crystal, symmetry, system, theory, remark, result
monoclinic Fe₂GaC, #12, -, LDA, not the ground state, net magnetic moment 0.43 μB per atom
tetragonal Zr₂Ni₂AlSb, #122, -, r²SCAN, -, volume 18.2 Å³ per atom
rhombohedral CoNi₂CuAl₄, #166, -, r²SCAN, -, mean Bader basin volume (Co) 18.3 Å³; mean Bader basin volume (Ni) 18.3 Å³; mean Bader basin volume (Cu) 16.8 Å³; mean Bader basin volume (Al) 6.0 Å³
tetragonal MnPdBe, #123, -, r²SCAN, -, density 7.62 g/cm³; energy above competing phases 73 meV/atom; cohesive energy 4.09 eV/atom; states at Fermi level 0.36 per eV per atom
orthorhombic Ag₂ZnGeSe₄, #31, -, r²SCAN, -, calculated smallest direct gap 0.357 eV
monoclinic WRe₂S₂Se₄, #8, -, rVV10, -, volume 20.4 Å³ per atom
orthorhombic CaMg₂ZnF₈, #65, at T = 600 K, r²SCAN, -, lattice thermal conductivity within one 100 nm grain (a) 3.1 W/(m K); lattice thermal conductivity within one 100 nm grain (b) 2.3 W/(m K); lattice thermal conductivity within one 100 nm grain (c) 3.6 W/(m K)
C8H14CuO12, P21, -, r2SCAN+rVV10, -, formation energy -0.83 eV per atom
orthorhombic LiMg₃Hg, #63, -, r²SCAN, -, volume 19.7 Å³ per atom
Ca3In2Si3O12, Ia-3d, Co on In's site, r2SCAN with HSE06 band edges, further charges may be stable, zero phonon line (hole capture at charge -1) 2.88 eV; relaxation energy (hole capture at charge -1) 0.86 eV; mean phonon energy (hole capture at charge -1) 79 meV; lower bound on the Huang Rhys factor (hole capture at charge -1) 10.9; classical barrier to nonradiative capture (hole capture at charge -1) 1.19 eV; emission peak if radiative (hole capture at charge -1) 2.02 eV
tetragonal CuGaI₄, #82, electron carriers, r2SCAN+SOC, -, highest power factor over relaxation time (300 K) 10 ×10¹⁰ W/(m K² s); highest power factor over relaxation time (600 K) 24 ×10¹⁰ W/(m K² s); highest power factor over relaxation time (900 K) 30 ×10¹⁰ W/(m K² s)
tetragonal Ni₂RhPt, #123, -, r2SCAN+SOC, -, magnetic anisotropy constant 4.59 MJ/m³; magnetic anisotropy energy 0.49 meV per magnetic atom; magnetic anisotropy field 16 T; magnetic hardness parameter 3.42; bound on the energy product 98 kJ/m³; spin magnetisation 0.70 T
orthorhombic TiMnFePt, #47, "ε_[001] = +2.4%, uniaxial", PBEsol, -, volume 13.4 Å³ per atom
orthorhombic TaW₃, #71, -, SevenNet-l3i5 (machine-learned potential), -, formation energy -0.12 eV per atom
monoclinic Ba₂Bi₂O₅, #14, "vacancy on the O sublattice, 4e site, x = 0.31, y = 0.73, z = 0.96, in the growth limit that most favours the defect", r2SCAN with HSE06 band edges, further charges may be stable, formation energy with Fermi level at valence band top (charge +2) -3.10 eV; formation energy with Fermi level at valence band top (charge 0) 0.98 eV
monoclinic Ca₂YMgTe₄, #10, -, r2SCAN+rVV10, -, elastic constant (C46) 14.3 GPa
trigonal ordered Sr₀.₅Ca₀.₅GaAl, #164, -, r²SCAN, -, volume 25.1 Å³ per atom
rhombohedral HfTa₂CrC₃, #160, -, BEEF-vdW, -, density of states within about 0.2 eV of the Fermi level 0.696 states/eV per atom
double perovskite Sr₂CaTeO₆, -, p-type transport, r2SCAN+SOC, "The holes are so heavy that they may hop rather than move in bands, which the calculation assumes", Seebeck coefficient at 900 K (doping 1e+18 per cm³) 914 μV/K; Seebeck coefficient at 900 K (doping 1e+19 per cm³) 716 μV/K; Seebeck coefficient at 900 K (doping 1e+20 per cm³) 517 μV/K; Seebeck coefficient at 900 K (doping 1e+21 per cm³) 320 μV/K
Ge(IO3)4, P-1, -, r2SCAN+rVV10, -, mean Bader basin volume (Ge) 6.0 Å³; mean Bader basin volume (I) 15.7 Å³; mean Bader basin volume (O) 14.6 Å³
trigonal BiZnF₆, #163, -, r²SCAN, -, hydrostatic bulk modulus 22.9 GPa
Cu2Ga2Al, Pmmn, -, r²SCAN, -, states at the Fermi level per eV per atom of its element (Cu 3d) 0.071; states at the Fermi level per eV per atom of its element (Ga 4s) 0.080; states at the Fermi level per eV per atom of its element (Ga 4p) 0.18; states at the Fermi level per eV per atom of its element (Al 3p) 0.15
monoclinic Hg₂SnS, #11, -, r2SCAN+rVV10, -, states at the Fermi level 0.13 per eV per atom
trigonal Ti₄CAs₂N, #164, -, r²SCAN, -, mean Bader basin volume (Ti) 9.0 Å³; mean Bader basin volume (C) 13.8 Å³; mean Bader basin volume (As) 21.1 Å³; mean Bader basin volume (N) 12.3 Å³